{"formula": "K2PdH6", "sg": "Fm-3m", "xc": "DFT-PBEsol", "static dielectric constant": 6.0}
{"formula": "Hf3ZrO8", "sg": "C2/m", "xc": "PET-OMat-S (machine-learned potential)", "lowest optical phonon frequency at Γ (imaginary shown as negative) [cm-1]": 81.61}
{"formula": "La2Ni4AlP3", "sg": "P-4m2", "xc": "DFT-r2SCAN", "real part of the dielectric function at 633 nm": 4.7, "imaginary part of the relative permittivity at 633 nm": 13}
{"formula": "SrAg2RuF8", "sg": "P2/m", "xc": "DFT-r2SCAN", "C46 [GPa]": -3.9}
{"formula": "K3Na2AgF9", "sg": "C2/m", "xc": "DFT-r2SCAN", "worst-axis ρ0λ [×10⁻¹⁶ Ω m²]": 247, "transport spin polarization [%]": 100}
{"formula": "LiPdO2", "sg": "P-1", "xc": "r2SCAN shifted to the HSE06 gap", "calculated E_onset − Eg [eV]": 0.35, "absorption threshold for vertical transitions at α = 10 μm⁻¹ [eV]": 1.73, "direct-transition absorption coefficient α(589 nm) [per μm]": 9.7, "limiting efficiency of a 0.5-micrometre-thick solar cell based on the direct absorption spectrum [%]": 21.7}
{"formula": "Gd2V2O7", "sg": "Fd-3m", "xc": "r2SCAN+U shifted to the HSE06 gap", "refractive index n (λ → ∞)": 2.33, "high-frequency dielectric constant": 5.43, "real refractive index (589 nm)": 2.48, "absorption threshold for vertical transitions at α = 1 μm⁻¹ [eV]": 2.64, "calculated E_onset − Eg [eV]": 0.68, "absorption threshold for vertical transitions at α = 10 μm⁻¹ [eV]": 2.71}
{"formula": "Ba2Rh3IrGe4", "sg": "P-4m2", "xc": "DFT-r2SCAN", "G-modulus [GPa]": 45.6, "Young's modulus [GPa]": 113, "negative ratio of transverse to axial strain": 0.24, "D_calc [g/cm^3]": 8.29, "bulk modulus B [GPa]": 64.3, "elastic anisotropy (universal index)": 1.2}
{"formula": "Ca3Ac2Sb3O14", "sg": "C2/m", "xc": "DFT-HSE06", "calculated energy gap for one spin direction [eV]": 4.14}
{"formula": "B2NP", "sg": "P-4m2", "xc": "AK13", "average high-frequency dielectric constant": 7.475, "orientationally averaged refractive index in the long-wavelength limit": 2.734}
{"formula": "Sr6Rh2Ag", "sg": "P-31m", "xc": "DFT-r2SCAN", "Drude plasma frequency [eV]": 2.19, "rms band velocity at the Fermi level [×10⁵ m/s]": 3.47, "electrical resistivity times electron MFP [×10⁻¹⁶ Ω m²]": 38.0, "minimum plasma frequency [eV]": 2.07, "highest plasma frequency ωp in any direction [eV]": 2.25, "resistivity–mean free path product along the best axis [×10⁻¹⁶ Ω m²]": 36.8}
{"formula": "In3B2NAs4", "sg": "R3m", "xc": "optB86b-vdW", "remark": "doubtful: it includes the strain energy of another functional's geometry", "formation enthalpy [eV per atom]": 0.24}
{"formula": "Hf2TaPt6", "sg": "Cmcm", "xc": "DFT-r2SCAN", "G-modulus [GPa]": 71, "Young's modulus [GPa]": 192}
{"formula": "zinc selenide (ZnSe)", "case": "cobalt replacing zinc (CoZn)", "xc": "r2SCAN with HSE06 band edges", "remark": "further charges may be stable", "zero-phonon transition energy for hole capture by the q = -1 defect [eV]": 2.21, "dFC (hole capture, initial charge state -1) [eV]": 0.21, "⟨ħω⟩ (h⁺ capture, initial q = -1) [meV]": 21, "S (Huang–Rhys, lower bound) for h⁺ capture at q = -1": 10.1, "classical hole capture barrier (q = -1) [eV]": 4.69, "vertical emission energy for radiative hole capture by the -1 state [eV]": 2.00}
{"formula": "RbSn2Cl5", "sg": "I4/mcm", "case": "gallium replacing tin (GaSn), 12.5% Ga-doped", "xc": "DFT-HSE06", "calculated E_gap (HOMO-LUMO) [eV]": 1.854, "total magnetic moment per cell [Bohr magnetons]": 1, "largest on-site spin moment [Bohr magnetons]": 0.414}
{"formula": "Y3In3ZrSe8", "sg": "R-3m", "xc": "r2SCAN+rVV10", "band-gap shift per unit pressure [meV/GPa]": -183, "calculated volume deformation potential of the band gap aV [eV]": 6.68, "calculated direct-gap volume deformation potential aV [eV]": 6.68, "bulk modulus B [GPa]": 36.5}